Ti3NbC2P2 [P3m1] was studied in r²SCAN, where its cell volume V equals 102.7 Å³, its number of formula units Z equals 1 and its volume per atom equals 12.84 Å³.
Within r²SCAN, Na3Bi2O6 [P2/c] is found to have a cell volume V of 642.0 Å³, a number of atoms in the cell of 44 and a volume per atom of 14.59 Å³.
SiSn [P63mc] was studied in MACE-MPA-0 (machine-learned potential), where its cell volume V equals 109.5 Å³ and its number of formula units Z equals 2.
Mo2CoAl3 [R-3m] was studied in GGA-PBEsol, where its cell volume V (hexagonal axes, Z = 3) equals 243.9 Å³.
Within GGA-PBEsol, MoInOF2 [P4/mmm] is found to have a cell volume V (Z = 1) of 70.75 Å³ and a volume per atom of 14.15 Å³.
SrHg [Pm-3m] was studied in GGA-PBE, where its cell volume V equals 64.91 Å³ and its number of formula units Z equals 1.
ordered Zr0.5Ti0.5N [P2/m] was studied in GGA-PBE, where its cell volume V (16 atoms) equals 174.4 Å³ and its volume per atom equals 10.90 Å³.
Within r²SCAN, RhGa3 [Pm-3m] is found to have a cell volume V of 58.76 Å³ and a number of formula units Z of 1.
Within r²SCAN, FeThN2 [P4/mmm] is found to have a cell volume V of 51.56 Å³ and a number of formula units Z of 1.
TiMoS4 [P-6m2] was studied in r2SCAN+D3(BJ), where its cell volume V equals 110.6 Å³ and its number of atoms in the cell equals 6.
TlCeO(PO4) [C2/c] was studied in r²SCAN, where its cell volume V equals 514.6 Å³ and its number of formula units Z equals 4.
RbCaBr3 [Pm-3m] was studied in HSE, where its cell volume V (Z = 1) equals 186.0 Å³.
Within HSE, Hf2AuNiCu2In2 [P-4m2] is found to have a cell volume V (Z = 1) of 134.0 Å³ and a volume per atom of 16.75 Å³.
Within rev-vdW-DF2, Pb2Ge2S3Se3 [C2/m] is found to have a cell volume V (20 atoms) of 489.5 Å³.
Within LAK, VCoFe [P4/nmm] (remark: doubtful) is found to have a cell volume V (6 atoms) of 77.22 Å³.
SbTeI [R3m] was studied in r2SCAN+D4, where its cell volume V (hexagonal axes) equals 336.2 Å³ and its number of atoms in the cell equals 9.